Computed values

We ran vdW-DF2 on tetragonal TiNbO4 (I-4m2) and found that its net magnetic moment is 0.70 μB per formula unit.
When Tl2LuInSe4 (I-42m) is calculated with r2SCAN+rVV10, the net magnetic moment is 0.00 μB per formula unit.
We ran TM on orthorhombic Sr2CuPdCl8 (Fmmm) (remark: not the ground state) and found that its net magnetic moment is 1.00 μB per formula unit.
We ran r2SCAN on L12 Pd3Fe and found that its net magnetic moment is 4.47 μB per formula unit.
When trigonal Gd2CF2 (P-3m1) is calculated with r2SCAN, the net magnetic moment is 0.00 μB per formula unit.
When monoclinic LiAg7Rh8S16 (Cm) is calculated with r2SCANh, the net magnetic moment is 0.00 μB per formula unit.
When tetragonal Ni9ZnSb2 (P4/mmm) is calculated with r2SCAN, the net magnetic moment is 0.97 μB per formula unit.
We ran PBE on cubic GdScFe4 (F-43m) (remark: not the ground state) and found that its net magnetic moment is 12.59 μB per formula unit.
We ran r2SCAN+rVV10 on tetragonal NaLiS (P4/nmm) and found that its net magnetic moment is 0.00 μB per formula unit.
When CuGeAsS (Cc) is calculated with HSE06, the net magnetic moment is 0.00 μB per formula unit.
When rhombohedral ZrV2O7 (R-3) is calculated with r2SCAN, the net magnetic moment is 0.00 μB per formula unit.
When cubic Cs2RbPbF6 (Fm-3m) is calculated with r2SCAN, the net magnetic moment is 0.00 μB per formula unit.